{"formula": "AgScP2S6", "sg": "P-31c", "case": "point defect H_i, in the growth regime where the defect forms most readily", "xc": "r2SCAN+rVV10 with HSE06 band edges", "energy of formation for net charge +1 with the electron chemical potential at the VBM [eV]": 0.07, "energy of formation for net charge -1 with the electron chemical potential at the VBM [eV]": 3.24}
{"formula": "hafnium oxysulfide", "sg": "P2_13", "case": "point defect S_O, in the growth regime where the defect forms most readily", "xc": "r2SCAN with HSE06 band edges", "remark": "further charges may be stable", "energy of formation for net charge 0 with the electron chemical potential at the VBM [eV]": 1.59, "energy of formation for net charge -1 with the electron chemical potential at the VBM [eV]": 5.66}
{"formula": "lithiowodginite (LiTa3O8)", "case": "point defect V_Li, in the growth regime where the defect forms most readily", "xc": "r2SCAN with HSE06 band edges", "remark": "further charges may be stable", "energy of formation for net charge -1 with the electron chemical potential at the VBM [eV]": 3.33}
{"formula": "ZnAlSbTe", "sg": "R3m", "case": "point defect V_Zn, in the growth regime where the defect forms most readily", "xc": "r2SCAN+rVV10 with HSE06 band edges", "remark": "further charges may be stable", "energy of formation for net charge -1 with the electron chemical potential at the VBM [eV]": 1.81, "energy of formation for net charge -2 with the electron chemical potential at the VBM [eV]": 2.60}
{"formula": "HoPdBi", "sg": "F-43m", "case": "point defect Te_Bi, in the growth regime where the defect forms most readily", "xc": "r2SCAN with HSE06 band edges", "energy of formation for net charge +1 with the electron chemical potential at the VBM [eV]": 0.59, "energy of formation for net charge 0 with the electron chemical potential at the VBM [eV]": 0.73}
{"formula": "CaBi2O4", "sg": "C2/m", "case": "point defect Pb_Bi, in the growth regime where the defect forms most readily", "xc": "r2SCAN with HSE06 band edges", "energy of formation for net charge 0 with the electron chemical potential at the VBM [eV]": 0.97, "energy of formation for net charge -1 with the electron chemical potential at the VBM [eV]": 2.15}
{"formula": "2H-tungsten(IV) sulfide", "sg": "P6_3/mmc", "case": "point defect O_S, in the growth regime where the defect forms most readily", "xc": "r2SCAN+rVV10 with HSE06 band edges", "energy of formation for net charge 0 with the electron chemical potential at the VBM [eV]": 0.45}
{"formula": "sillenite bismuth silicon oxide", "case": "point defect F_O, 8c site at fractional coordinates (0.2, 0.2, 0.2), growth optimized for forming this defect", "xc": "r2SCAN with HSE06 band edges", "remark": "further charges may be stable", "energy of formation for net charge +1 with the electron chemical potential at the VBM [eV]": -1.89}
{"formula": "AgIn2PSe2", "sg": "I-4m2", "case": "point defect Cr_In, in the growth regime where the defect forms most readily", "xc": "r2SCAN+rVV10 with HSE06 band edges", "remark": "further charges may be stable", "energy of formation for net charge 0 with the electron chemical potential at the VBM [eV]": 1.63, "energy of formation for net charge -1 with the electron chemical potential at the VBM [eV]": 2.50, "energy of formation for net charge -2 with the electron chemical potential at the VBM [eV]": 4.22}
{"formula": "CuInW2O8", "sg": "C2/c", "case": "point defect V_Cu, in the growth regime where the defect forms most readily", "xc": "r2SCAN with HSE06 band edges", "energy of formation for net charge 0 with the electron chemical potential at the VBM [eV]": 0.47, "energy of formation for net charge -1 with the electron chemical potential at the VBM [eV]": 0.56}
{"formula": "TaVO5", "sg": "P2_1/c", "case": "point defect Ti_Ta, Wyckoff position 4e (0.44, 0.75, 0.8), at the chemical potential limit most favorable to the defect", "xc": "r2SCAN with HSE06 band edges", "energy of formation for net charge +3 with the electron chemical potential at the VBM [eV]": -0.76, "energy of formation for net charge 0 with the electron chemical potential at the VBM [eV]": 1.99, "energy of formation for net charge -1 with the electron chemical potential at the VBM [eV]": 2.81}
{"formula": "GeSiS3", "sg": "P2_1/c", "case": "point defect Ge_Si, in the growth regime where the defect forms most readily", "xc": "r2SCAN+rVV10 with HSE06 band edges", "energy of formation for net charge 0 with the electron chemical potential at the VBM [eV]": 0.03, "energy of formation for net charge -1 with the electron chemical potential at the VBM [eV]": 2.59, "energy of formation for net charge -2 with the electron chemical potential at the VBM [eV]": 4.01}
{"formula": "BaTeS3", "sg": "Pnma", "case": "point defect Cl_S, 4c site at fractional coordinates (0.13, 0.25, 0.56), growth optimized for forming this defect", "xc": "r2SCAN+rVV10 with HSE06 band edges", "energy of formation for net charge +1 with the electron chemical potential at the VBM [eV]": -0.22, "energy of formation for net charge 0 with the electron chemical potential at the VBM [eV]": 1.17, "energy of formation for net charge -1 with the electron chemical potential at the VBM [eV]": 2.84}
{"formula": "RbKS", "sg": "Pnma", "case": "Cl on S's site, in the growth that favours it most", "xc": "r2SCAN+rVV10 with HSE06 band edges", "energy of formation for net charge +1 with the electron chemical potential at the VBM [eV]": -2.04, "energy of formation for net charge 0 with the electron chemical potential at the VBM [eV]": 1.30}
{"formula": "Sr2ZnTiS5", "sg": "Cmc2_1", "case": "point defect V_Ti, in the growth regime where the defect forms most readily", "xc": "r2SCAN with HSE06 band edges", "remark": "further charges may be stable; By its imaginary polar vibration the perfect crystal would distort at 0 K, and these numbers are for the undistorted form", "energy of formation for net charge +2 with the electron chemical potential at the VBM [eV]": 0.13, "energy of formation for net charge +1 with the electron chemical potential at the VBM [eV]": 0.85, "energy of formation for net charge 0 with the electron chemical potential at the VBM [eV]": 1.22, "energy of formation for net charge -2 with the electron chemical potential at the VBM [eV]": 2.62, "energy of formation for net charge -4 with the electron chemical potential at the VBM [eV]": 4.56}
{"formula": "C9H5CrNO4", "sg": "P21/c", "case": "Cl on O's site, site 4e at 0.45 0.62 0.05, in equilibrium with the phases into which the crystal would decompose", "xc": "r2SCAN+rVV10 with HSE06 band edges", "energy of formation for net charge +1 with the electron chemical potential at the VBM [eV]": 1.55, "energy of formation for net charge 0 with the electron chemical potential at the VBM [eV]": 2.32, "energy of formation for net charge -1 with the electron chemical potential at the VBM [eV]": 4.47}
{"formula": "indium(II) sulfide", "sg": "I4/mmm", "case": "point defect V_In, in the growth regime where the defect forms most readily", "xc": "r2SCAN with HSE06 band edges", "energy of formation for net charge +1 with the electron chemical potential at the VBM [eV]": 2.54, "energy of formation for net charge 0 with the electron chemical potential at the VBM [eV]": 2.17, "energy of formation for net charge -1 with the electron chemical potential at the VBM [eV]": 2.17}
{"formula": "CdSiAsP", "sg": "I212121", "case": "In on Cd's site, in the growth that favours it most", "xc": "r2SCAN with HSE06 band edges", "energy of formation for net charge +1 with the electron chemical potential at the VBM [eV]": -0.56, "energy of formation for net charge 0 with the electron chemical potential at the VBM [eV]": 1.27, "energy of formation for net charge -1 with the electron chemical potential at the VBM [eV]": 3.42}
{"formula": "O3-NaRhO2", "case": "point defect V_Rh, in the growth regime where the defect forms most readily", "xc": "r2SCAN with HSE06 band edges", "energy of formation for net charge -3 with the electron chemical potential at the VBM [eV]": 7.23}
{"formula": "La4Al2O9", "sg": "P2_1/c", "case": "point defect La_Al, Wyckoff position 4e (0.15, 0.19, 0.62), at the chemical potential limit most favorable to the defect", "xc": "r2SCAN with HSE06 band edges", "energy of formation for net charge +2 with the electron chemical potential at the VBM [eV]": 0.06, "energy of formation for net charge +1 with the electron chemical potential at the VBM [eV]": 0.87, "energy of formation for net charge 0 with the electron chemical potential at the VBM [eV]": 1.93, "energy of formation for net charge -1 with the electron chemical potential at the VBM [eV]": 6.89, "energy of formation for net charge -2 with the electron chemical potential at the VBM [eV]": 12.30, "energy of formation for net charge -3 with the electron chemical potential at the VBM [eV]": 17.85}
{"formula": "aluminium thiophosphate", "sg": "P-42c", "case": "point defect S_i, in the growth regime where the defect forms most readily", "xc": "r2SCAN+rVV10 with HSE06 band edges", "energy of formation for net charge +2 with the electron chemical potential at the VBM [eV]": 0.56, "energy of formation for net charge +1 with the electron chemical potential at the VBM [eV]": 0.33, "energy of formation for net charge 0 with the electron chemical potential at the VBM [eV]": 0.76, "energy of formation for net charge -1 with the electron chemical potential at the VBM [eV]": 3.94, "energy of formation for net charge -2 with the electron chemical potential at the VBM [eV]": 6.45}
{"formula": "chalcopyrite CdGeAs2", "sg": "I-42d", "case": "Cd on Ge's site, in the growth that favours it most", "xc": "r2SCAN+rVV10 with HSE06 band edges", "remark": "further charges may be stable", "energy of formation for net charge -1 with the electron chemical potential at the VBM [eV]": 1.57, "energy of formation for net charge -2 with the electron chemical potential at the VBM [eV]": 1.85}
{"formula": "Bi4(P2Se6)3", "sg": "P-1", "case": "point defect Cl_Se, most favourable growth environment for this defect, position 2i, (x, y, z) = (0.17, 0.78, 0.3)", "xc": "r2SCAN+rVV10 with HSE06 band edges", "energy of formation for net charge +1 with the electron chemical potential at the VBM [eV]": -0.54, "energy of formation for net charge -1 with the electron chemical potential at the VBM [eV]": 2.35}
{"formula": "scheelite-type CaZnF4", "case": "point defect Ca_Zn, in the growth regime where the defect forms most readily", "xc": "r2SCAN with HSE06 band edges", "energy of formation for net charge +1 with the electron chemical potential at the VBM [eV]": -1.26, "energy of formation for net charge 0 with the electron chemical potential at the VBM [eV]": 0.48}